First-principles data

La1 Mn1 O6 Sb1 (P312, #149) was studied in r²SCAN, where its net magnetic moment μ equals 0.00 Bohr magnetons per atom.
Within r²SCAN, Rb3GdSb2O6 (P-3m1) is found to have a net magnetic moment μ of 0.58 Bohr magnetons per atom.
Within r²SCAN, Cu3 Ga1 O6 (R3, #146) is found to have a net magnetic moment μ of 0.20 Bohr magnetons per atom.
Al2 Ni2 Sc1 Si1 (P6/mmm, #191) was studied in r²SCAN, where its net magnetic moment μ equals 0.00 Bohr magnetons per atom.
Al20 La1 Mo2 (Fd-3m, #227) was studied in r²SCAN, where its net magnetic moment μ equals 0.00 Bohr magnetons per atom.
Within SCAN+rVV10, MnS (manganese sulfide) (I-4m2, #119) is found to have a net magnetic moment μ of 0.00 Bohr magnetons per atom.
Fe1 Mn1 Nb2 (Fm-3m, #225) was studied in r²SCAN, where its net magnetic moment μ equals 0.00 Bohr magnetons per atom.
Au2 In1 Ti3 (P4/mmm, #123) (at 16 GPa) was studied in DFT-LDA (remark: doubtful), where its net magnetic moment μ equals 0.00 Bohr magnetons per atom.
Within r2SCAN+U, Co1 O4 Sn1 Zn1 (Imma, #74) is found to have a net magnetic moment μ of 0.00 Bohr magnetons per atom.
Al1 Fe1 Si1 (I4mm, #107) was studied in r²SCAN, where its net magnetic moment μ equals 0.00 Bohr magnetons per atom.
Within r2SCAN+rVV10, Ni3 S4 Zn1 (P3m1, #156) is found to have a net magnetic moment μ of 0.00 Bohr magnetons per atom.
K1 O3 W1 (P6_3/mmc, #194) was studied in r²SCAN, where its net magnetic moment μ equals 0.00 Bohr magnetons per atom.